{"compound": "ZrTi2W", "space_group": "P4/mmm", "method": "r2SCAN", "unit-cell volume [Å³]": 72.43, "number of atoms in the cell": 4}
{"compound": "Heusler Pd2ZrIn", "method": "r2SCAN", "conventional cell volume [Å³]": 285.0, "number of atoms in the cell": 16, "volume per atom [Å³]": 17.81}
{"compound": "Sb2AlNAs2", "space_group": "P3m1", "method": "r2SCAN", "unit cell volume [Å³]": 145.0, "number of atoms in the cell": 6}
{"compound": "CaIrSb", "space_group": "P-62m", "method": "r2SCAN", "unit cell volume [Å³]": 190.8, "number of formula units Z": 3, "volume per atom [Å³]": 21.20}
{"compound": "W2MoS3Se3", "space_group": "Cm", "method": "vdW-DF2", "unit cell volume (18 atoms) [Å³]": 399.2}
{"compound": "RbLiZn3S4", "space_group": "R3m", "method": "HSEsol", "volume of the unit cell (hexagonal axes) [Å³]": 547.3, "number of formula units Z": 3}
{"compound": "SnGeSeTe", "space_group": "Pmc2_1", "method": "rev-vdW-DF2", "unit cell volume [Å³]": 224.9, "number of formula units Z": 2}
{"compound": "GaSc3N4", "space_group": "Pm", "method": "PET-OMAD-S (machine-learned potential)", "remark": "doubtful", "volume of the conventional unit cell [Å³]": 101.0, "number of formula units Z": 1}
{"compound": "Ag2Cr3TaO8", "space_group": "P6_3mc", "method": "PBE+U", "unit cell volume [Å³]": 339.9, "number of formula units Z": 2}
{"compound": "WPt2Si3", "space_group": "Pmc21", "method": "r2SCAN", "cell volume [Å³]": 176.9, "number of atoms in the cell": 12, "volume per atom [Å³]": 14.74}
{"compound": "YSc2N3", "space_group": "P21/m", "method": "r2SCAN", "volume of the unit cell [Å³]": 150.5, "number of formula units Z": 2, "volume per atom [Å³]": 12.54}
{"compound": "CaY", "space_group": "R-3m", "method": "r2SCAN", "conventional cell volume (hexagonal axes) [Å³]": 449.0, "number of atoms in the cell": 12}
{"compound": "V4Ru4Ir5", "space_group": "I4/m", "method": "r2SCAN", "unit-cell volume (26 atoms) [Å³]": 356.2}
{"compound": "HgHfNSb", "space_group": "P3m1", "method": "PBE", "unit cell volume [Å³]": 104.0, "number of atoms in the cell": 4}
{"compound": "LaIr2Zn2", "space_group": "I4/mmm", "method": "r2SCAN", "volume of the unit cell [Å³]": 189.7, "number of formula units Z": 2, "volume per atom [Å³]": 18.97}
{"compound": "InGaAl2Sb4", "space_group": "P-42m", "method": "r2SCAN+rVV10", "conventional cell volume [Å³]": 242.2, "number of formula units Z": 1}
{"compound": "α-Zr", "method": "PBE", "volume of the conventional unit cell (2 atoms) [Å³]": 46.62}
{"compound": "TaRhP", "space_group": "Pnma", "method": "r2SCAN+D3(BJ)-ATM", "cell volume (12 atoms) [Å³]": 167.5}
{"compound": "Y3O4", "space_group": "Fd-3m", "method": "r2SCAN", "volume of the conventional unit cell [Å³]": 873.6, "number of formula units Z": 8}
{"compound": "Cu3SSe2", "space_group": "P3m1", "method": "SevenNet-l3i5 (machine-learned potential)", "cell volume (Z = 2) [Å³]": 227.6}
{"compound": "NiAs-type MgS", "method": "r2SCAN", "volume of the conventional unit cell [Å³]": 70.76, "number of atoms in the cell": 4}
{"compound": "Na3AgO2", "space_group": "Ibam", "method": "r2SCAN", "unit cell volume [Å³]": 346.5, "number of atoms in the cell": 24}
{"compound": "PtSi2", "space_group": "Fm-3m", "method": "HSE06", "unit cell volume [Å³]": 190.0, "number of atoms in the cell": 12}
{"compound": "Rb3K3Ag2O2", "space_group": "Pmmm", "method": "MACE-MPA-0 (machine-learned potential)", "volume of the conventional unit cell [Å³]": 328.7, "number of formula units Z": 1, "volume per atom [Å³]": 32.87}
{"compound": "PbTcO3", "space_group": "Imma", "method": "HSE06", "unit cell volume [Å³]": 250.4, "number of formula units Z": 4}
{"compound": "Au4Ag3Cd2", "space_group": "C2/m", "method": "HSE06", "unit cell volume [Å³]": 325.6, "number of formula units Z": 2}
{"compound": "Ga2Se5", "space_group": "I4/m", "method": "HSE06", "unit cell volume (Z = 2) [Å³]": 356.6}
{"compound": "InYAuAg", "space_group": "F-43m", "method": "mBEEF", "cell volume V (16 atoms) [Å³]": 332.9, "volume per atom [Å³]": 20.81}
{"compound": "TiRhGe", "space_group": "P63/mmc", "method": "PET-OMAD-S (machine-learned potential)", "unit-cell volume (Z = 2) [Å³]": 85.93}
{"compound": "perovskite CsCaF3", "method": "r2SCAN", "cell volume (Z = 1) [Å³]": 92.00}
{"compound": "In2Al3P3As2", "space_group": "Imm2", "method": "r2SCAN", "volume of the unit cell [Å³]": 468.4, "number of formula units Z": 2}
{"compound": "BiTiO3", "space_group": "R3m", "method": "SevenNet-0 (machine-learned potential)", "unit-cell volume (hexagonal axes) [Å³]": 196.6, "number of atoms in the cell": 15}